First-principles data

Sc6PTe3S2 (C2/m) by r2SCAN meta-GGA -> states at Fermi level with spin-orbit coupling 0.41 per eV per atom
trigonal SrBi2O6 (P-31m) by r2SCAN meta-GGA -> energy of formation -1.52 eV/atom
rhombohedral Hf3Fe8Zn (R3m) by r2SCAN meta-GGA -> bulk modulus 142 GPa
K2SrZrSe4 (P2/m) by r²SCAN+rVV10 -> electron mass (along b) 0.29 m_e, electron mass (at 2° from [101]) 1.3 m_e, electron mass (at 2° from [10−1]) 6.2 m_e
rhombohedral KAgF6 (R-3m) by r2SCAN meta-GGA -> lattice constant a 7.542 Å, lattice constant c 7.136 Å
La2Pt4Zn3Ge (P-4m2) by r2SCAN meta-GGA -> quadrupole coupling size (Ge) 3.71 MHz, highest NQR line (Ge) 0.619 MHz
tetragonal AgGa3As2Se2 (P-4m2), (110) in-plane biaxial strain of +2.4% by CAM-B3LYP -> calculated smallest direct gap 3.045 eV, energy relative to the unstrained cell 8.063 meV/atom, mean in-plane stress, positive in tension 2.179 GPa
tetragonal Na2HgSiTe4 (I-4) by a fit to the RPA's screening (on r²SCAN's bands) -> inverse range of the screening 1.06 Å⁻¹
monoclinic AgBiO2 (P2_1/m) by r²SCAN+rVV10 -> layer electron affinity 2.64 eV, layer thickness between outermost nuclei 3.58 Å, layer spacing in the crystal 6.02 Å, shortest contact between layers 2.75 Å
orthorhombic W2IrCuAl2 (F222) by HSE06 hybrid DFT -> energy of formation -0.11 eV/atom
Mn2PbAl (P4/mmm) by HSE06 hybrid DFT -> density of states within about 0.2 eV of the Fermi level 0.492 states/eV per atom, spin polarisation near the Fermi level -43.76 %
rhombohedral TlZnCdBO3Cl2 (R3), pressure: 0.5 GPa by PET-MAD-S 1.6 (machine-learned potential) -> volume 22.3 Å³/atom
orthorhombic SrYAuTe2S (Cmcm) by r²SCAN+rVV10 -> energy of formation -1.50 eV/atom
a-SiO2/Ir3Mg interface by r2SCAN meta-GGA (remark: a learned potential made the glass) -> effective work function 3.95 eV, work function of the parted electrode 3.62 eV, unrelaxed work of separation 1.27 J/m²
tetragonal Al2GeSe (I-42d), germanium vacancy (VGe) by r²SCAN with HSE06 band edges (remark: further charges may be stable) -> transition level above valence band (+2/0) 0.34 eV, transition level below conduction band (+2/0) 1.47 eV, transition level above valence band (0/-2) 1.11 eV, transition level below conduction band (0/-2) 0.70 eV
orthorhombic CaAu4Si2 (110) surface (Cmmm), top layer half a layer of Ca, then Au by r2SCAN meta-GGA -> work function 3.75 eV